Computed values

Crystal; Symmetry; Functional; Result
monoclinic CaMn8O16; Pc, No. 7; r2SCAN+U; unit cell volume (Z = 2) 541.5 Å³
tetragonal molybdenum(VI) oxide; P4/nmm, No. 129; DFT (PBE); "unit cell volume (8 atoms) 118.0 Å³; volume per atom 14.74 Å³"
hexagonal CoMoAs2; P6_3/mmc, No. 194; DFT (PBEsol); "unit cell volume (8 atoms) 116.2 Å³; volume per atom 14.52 Å³"
Na2InGaS4; I-42m; DFT (PBEsol); "unit cell volume 395.1 Å³; number of atoms in the cell 16"
monoclinic C14H14Cl2N2O4Pt; C2/c, No. 15; r2SCAN+rVV10; "unit cell volume 1561 Å³; number of atoms in the cell 148"
Sn2GeSiAs4; I-42m; BEEF-vdW; "unit cell volume 444.1 Å³; number of formula units Z 2"
S; P3221; r2SCAN+D3(BJ); "unit cell volume 214.3 Å³; number of atoms in the cell 9"
orthorhombic V6CrOs3Ru2; Immm, No. 71; vdW-DF3-opt2; "unit cell volume 317.0 Å³; number of atoms in the cell 24"
rock-salt titanium nitride; -; SCAN; "unit cell volume 75.92 Å³; number of formula units Z 4"
trigonal BaSr2S3; P-3m1, No. 164; PET-MAD-S 1.6 (machine-learned potential); "unit cell volume 176.3 Å³; number of formula units Z 1"
Cu8P; I4/mmm; DFT (r2SCAN); "unit cell volume 208.1 Å³; number of formula units Z 2; volume per atom 11.56 Å³"
BaIn2Ga; Amm2; DFT (r2SCAN); "unit cell volume 458.9 Å³; number of formula units Z 4; volume per atom 28.68 Å³"